At the HSE06 level, CdMg4S6Sn [P2/m] shows a ⟨dNN⟩ (Sn site, 6-fold coordination) of 2.826 angstrom.